DFT results

monoclinic Mg2Ag2In intermetallic [C2/c], (001) surface plane, top layer Ag, then Mg by r²SCAN => isotropic surface stress f (tensile positive) 0.5 N/m
tetragonal lanthanum platinum zinc germanide LaPtZnGe2 [I-4m2] by r²SCAN => asymmetry parameter of the electric field gradient at La 0.00, electric field gradient V_zz at Zn -2.06 ×10²¹ V/m², asymmetry parameter of the electric field gradient at Zn 0.00
rhombohedral Rb6GeF12 [R-3] by r²SCAN => calculated band gap 0.0 eV
ThCCl [C2/m] by r2SCAN+D4 => magnetization M 0.0 μB per atom
Sr2SnBiP [P21/m], electrons by HSE06 + spin-orbit coupling => (PF/τ)_max (300 K) 6.0 ×10¹⁰ W/(m K² s), (PF/τ)_max (600 K) 19 ×10¹⁰ W/(m K² s), (PF/τ)_max (900 K) 30 ×10¹⁰ W/(m K² s)
tetragonal barium magnesium platinum germanide Ba2MgPt4Ge3 [P-4m2] by r²SCAN => interband part of Im ε(ω) at a photon energy of 3 eV 9.0, interband part of Im ε(ω) at a photon energy of 5 eV 6.5
monoclinic thallium mercury gallium chloride TlHgGaCl4 [C2/m] by r2SCAN+rVV10 => closest Ga–Cl contact distance 2.18 Å, closest Tl–Cl contact distance 3.25 Å, closest Hg–Cl contact distance 3.27 Å
tetragonal Sr2CdGe2OS6 [P-42_1m] by RPBE => mean atomic volume 26 Å3/atom
monoclinic rubidium cerium actinium selenide Rb2CeAcSe4 [P2/m] by r2SCAN+rVV10 shifted to the HSE06 gap => long-wavelength index of refraction 2.03, ε_∞ 4.10, optical constant n at 589 nm 2.08, long-wavelength birefringence 0.085, birefringence at 589 nm 0.099, V-number 24
rhombohedral SbAlF6 [R-3] by PBEsol => bulk modulus 15 GPa
rhombohedral PuSe (plutonium selenide) [R-3m] by r²SCAN => closest Pu–Se contact distance 2.95 Å
monoclinic barium indium telluride Ba3In2Te6 [C2/c] by r2SCAN+rVV10 => VBM-referenced center of mass of the occupied Te 5s partial DOS -10.12 eV, Te 5p PDOS per atom integrated over occupied states 4.9, VBM-referenced center of mass of the occupied Te 5p partial DOS -1.53 eV
tetragonal InGaSb2 (100) [zincblende (110)]/rhombohedral TiNb3O6 (10-11) stack by r2SCAN+rVV10 => W_sep 0.87 J/m², shortest distance across the interface 2.15 Å, interface dipole Δ 0.01 eV
wurtzite AlAs [P63mc], O on As's site by DD-RSH-CAM => (+/0) defect level above the top of the valence band 1.45 eV, (+/0) defect level below the bottom of the conduction band 1.08 eV, (0/-) defect level above the top of the valence band 1.51 eV, (0/-) defect level below the bottom of the conduction band 1.02 eV
monoclinic lead plutonium oxide PbPu2O6 [C2/m] by r²SCAN => b-axis electron effective mass 37 m_0
rhombohedral LaAlO3 (01-12)/trigonal CaSb2O6 (10-12) stack by r2SCAN+rVV10 => shortest distance across the interface 1.88 Å
NaSc(SO4)2 [C2/m] by r²SCAN => energy separation ΔE to the next valence band 0.15 eV
VWSe3Te [P3m1] by LDA => mean atomic volume 20 Å3/atom
monoclinic V5Ru2 intermetallic [C2/m], (100) surface plane, 9.3 Å slab by HISS => density of states within about 0.2 eV of the Fermi energy 0.532 states/eV per atom
MgCdO2 [R3m], In on Cd's site, in the growth that favours it most by r2SCAN with HSE06 band edges => defect formation energy E^f for a mid-gap Fermi level -1.10 eV
AlBN2 [P-4m2] by PBEsol (remark: doubtful) => c-axis component of the lattice thermal conductivity tensor at room temperature 96.11 W m-1 K-1
monoclinic SrPuO2(TeO3)2 [C2/m] by r2SCAN+rVV10 => in-plane hole mass 15 m_0, hole density-of-states effective mass 11 m_0, effective density of states at the valence band edge at room temperature 9.4e+20 per cm³, energy offset ΔE to the next same-spin valence band 0.15 eV, energy separation between the spin-up and spin-down valence-band maxima 0.38 eV
hexagonal Ni3In2Sn intermetallic [P6/mmm] by PBEsol => ρλ figure of merit for basal-plane transport 16.81 10⁻¹⁶ Ω m², (ρλ)_c 7.152 10⁻¹⁶ Ω m², Poisson's ratio (Voigt–Reuss–Hill average) 0.306, aggregate compressional wave velocity V_P 4.781 km/s, shear sound speed (polycrystalline) 2.527 km/s, Debye characteristic temperature from elastic data 328.9 K
hexagonal La3WO6(BO3) [P6_3], valence-band holes by HSE06 + spin-orbit coupling (remark: The holes are so heavy that they may hop rather than move in bands, which the calculation assumes) => 600 K Seebeck coefficient when doped to 1e+18 carriers per cubic centimeter 838 μV/K, 600 K Seebeck coefficient when doped to 1e+19 carriers per cubic centimeter 640 μV/K, 600 K Seebeck coefficient when doped to 1e+20 carriers per cubic centimeter 441 μV/K, 600 K Seebeck coefficient when doped to 1e+21 carriers per cubic centimeter 241 μV/K
orthorhombic titanium ruthenium oxide TiRu3O8 [Immm], Ti 2p photoelectron line, reference: titanium, in space group 194 by r²SCAN => binding energy with respect to E_F 455.50 eV, core-level binding energy shift 1.70 eV, core-level shift in the initial-state approximation 1.31 eV, BE shift due to core-hole screening 0.39 eV
Ca3Y3AgS8 [R-3m] by r²SCAN => electron effective mass in the ab plane 0.50 m_0, conduction-band effective mass along c 0.52 m_0
Fd-3m LiZn(100) on I41md NbAs(001) by r2SCAN+rVV10 => shortest distance across the interface 2.53 Å
trigonal YFeTeO6 [P-31c] by r2SCAN+U => vibrational contribution to the free energy at 50 K 71 meV per atom, vibrational contribution to the free energy at 100 K 69 meV per atom, vibrational contribution to the free energy at 200 K 62 meV per atom, vibrational contribution to the free energy at 298 K 47 meV per atom, vibrational contribution to the free energy at 600 K -34 meV per atom, vibrational contribution to the free energy at 1000 K -195 meV per atom
SrPdBi [I41md] by r2SCAN+rVV10 => ρλ along the worst axis 31.1 ×10⁻¹⁶ Ω m²
monoclinic MoNbRuCu intermetallic [P2/m] by r2SCAN+rVV10 => mean atomic volume 15 Å3/atom
rhombohedral manganese hafnium oxide MnHfO3 [R-3] by r2SCAN+U => energy offset ΔE to the next same-spin valence band 0.08 eV
C [Fd-3m], holes by r2SCAN + spin-orbit coupling => 900 K Seebeck coefficient when doped to 1e+18 carriers per cubic centimeter 667 μV/K, 900 K Seebeck coefficient when doped to 1e+19 carriers per cubic centimeter 469 μV/K, 900 K Seebeck coefficient when doped to 1e+20 carriers per cubic centimeter 274 μV/K, 900 K Seebeck coefficient when doped to 1e+21 carriers per cubic centimeter 106 μV/K